DFT results

At the HSE06+SOC level, the In₀.₀₆₂₅Al₀.₉₃₇₅As₀.₃₁₂₅Sb₀.₆₈₇₅/InAs heterojunction, coherently strained to (001)-oriented InAs shows an electron barrier from the first layer into the second of -1.28 eV, a hole barrier from the first layer into the second of 0.132 eV, a computed first layer's gap of 1.44 eV and a computed second layer's gap of 0.300 eV.
According to r2SCAN with HSE06 band edges, a fluorine dopant on an oxygen site (FO) in Lu₂WO₆ [P2/c] (Wyckoff position 4g (0.01, 0.14, 0.89)) (remark: further charges may be stable) has an emission width at 300 K (hole capture at charge 0) of 0.64 eV.
According to r2SCAN+U+rVV10, Tl₂MnCrBr₆ [I4/m] has an electron density of states mass of 2.5 m_e, an effective density of conduction states at 300 K of 1e+20 per cm³, a distance to the next conduction band of its spin of 1.37 eV, a hole mass of 2.2 m_e, a hole density of states mass of 3.0 m_e and an effective density of valence states at 300 K of 1.3e+20 per cm³.
According to r2SCAN+rVV10, LaAuTe₂ [P4̄2₁m] has a volume of 31.6 Å³ per atom.
At the TPSS level, Cr substituting for Rh in CsCl-type RhIn [Pm-3m] (1 in 16) shows a density of states within about 0.4 eV of the Fermi level of 0.495 states/eV per atom, a spin polarisation near the Fermi level of 1.93 %, a net spin moment of the cell of 2.39 μB and a largest spin moment on one atom of 3.300 μB.
At the r2SCAN+rVV10 level, Cu₂Ta₂Se₅ [R3̄m] shows a volume of 19.4 Å³ per atom.
At the r2SCAN+U+rVV10 level, InCrF₄ [C2/m] shows a hole mass (along b) of 0.27 m_e, a hole mass (at 3° from c) of 0.84 m_e and a hole mass (at 3° from the normal to the bc plane) of 14 m_e.
At the r2SCAN+rVV10 level, amorphous Ag19Se81 (remark: a learned potential made the glass; this method failed its lab check; its conductivities tend to be low) shows a Allen-Feldman thermal conductivity (100 K) of 0.162 W/(m K), a Allen-Feldman thermal conductivity (150 K) of 0.170 W/(m K), a Allen-Feldman thermal conductivity (200 K) of 0.173 W/(m K), a Allen-Feldman thermal conductivity (250 K) of 0.174 W/(m K), a Allen-Feldman thermal conductivity (400 K) of 0.176 W/(m K) and a Allen-Feldman thermal conductivity (500 K) of 0.177 W/(m K).
At the r2SCAN+rVV10 level, GeSbTe₃ [R3̄] (temperature: 300 K) shows a median free path (heat carriers) of 33 nm, a median speed (heat carriers) of 1.5 km/s and a median lifetime (heat carriers) of 21 ps.
According to r²SCAN, SiGe₄C [P3m1] (+2.25% [11̄00] uniaxial strain, lateral dimensions fixed) (remark: without LO-TO splitting) has a highest zone-center phonon frequency of 640 cm⁻¹.
According to r2SCAN+rVV10, SnTe [R3m] has an elastic constant (C11) of 81.9 GPa, an elastic constant (C12) of 16.4 GPa, an elastic constant (C13) of 26.7 GPa, an elastic constant (C33) of 42.1 GPa, an elastic constant (C44) of 34.5 GPa and an elastic constant (C14) of -19.0 GPa.
At the DFT-LDA level, Pt₅Ge [P1̄] shows a density of states within about 0.4 eV of the Fermi level of 0.859 states/eV per atom.
According to GGA-PBEsol, MgIrP [P-62m] has a density of states within about 0.4 eV of the Fermi level of 0.263 states/eV per atom.
According to r2SCAN+rVV10, LaCeAg₂Sb₄ [P4mm] has a net magnetic moment of 0.10 μB per atom.
At the r²SCAN level, HoNiAl [P-62m] shows a superconducting temperature at other mu star without 4f moments (0.10) of 2.8 K and a superconducting temperature at other mu star without 4f moments (0.16) of 1.1 K.
At the r²SCAN level, BiNbO4 [C2] shows an electrons per atom (filled shells, Bi 6s) of 1.7, a band centre from the valence band top (filled shells, Bi 6s) of -7.86 eV, an electrons per atom (filled shells, Bi 6p) of 1.2, a band centre from the valence band top (filled shells, Bi 6p) of -3.98 eV, an electrons per atom (filled shells, Nb 4d) of 2.6 and a band centre from the valence band top (filled shells, Nb 4d) of -3.84 eV.
According to r²SCAN, Rb2NaGaF6 [Fm-3m] has a bulk modulus of 49 GPa.
At the r²SCAN level, ZrCuSn [P6₃mc] (+1.5% equibiaxial strain in (0001)) (remark: without LO-TO splitting) shows a highest zone-center phonon frequency of 197 cm⁻¹.
At the PET-OMat-S (machine-learned potential) level, Sc₈FeRuCo₂ [P2₁2₁2] (superlattice, 2/2 stacking) shows a formation energy of -0.25 eV per atom.
At the r²SCAN level, ScTaSbO₆ [P4₂nm] shows a computed band gap with spin-orbit coupling of 0.00 eV.
At the GGA-PBEsol level, BaMg₂N₂ [P3̄m1] (12 GPa) shows a lowest optical phonon at the zone centre (negative if imaginary) of 84.20 cm⁻¹, a mean lattice thermal conductivity at 300 K of 9.928 W/(m K), a lattice thermal conductivity across the c axis at 300 K of 11.74 W/(m K), a lattice thermal conductivity along the c axis at 300 K of 6.304 W/(m K) and a mean lattice thermal conductivity at 300 K with a single isotope of each element of 10.13 W/(m K).
According to r2SCAN+SOC, BaLaAuTe₂S [Cmcm] (remark: The undoped crystal's own electrons and holes change the coefficient by 10 μV/K or more up to 10¹⁸ per cm³ at 900 K, and the second set's often at heavier doping and lower temperature too. Those values hang on the gap, and on giving electrons and holes the same relaxation time. r2SCAN usually makes a gap too narrow) has a undoped Seebeck coefficient (a, 600 K) of -80 μV/K, a undoped Seebeck coefficient (a, 900 K) of -136 μV/K, a undoped Seebeck coefficient (b, 600 K) of 83 μV/K, a undoped Seebeck coefficient (b, 900 K) of 94 μV/K, a undoped Seebeck coefficient (c, 600 K) of -566 μV/K and a undoped Seebeck coefficient (c, 900 K) of -387 μV/K.
At the GGA-PBEsol level, BeZn2CdS4 [P-42m] shows a volume of 19.1 Å³ per atom.
According to r²SCAN, La₂AlSi [Amm2] has a longest distance from Al to its first shell of neighbours of 2.631 Å.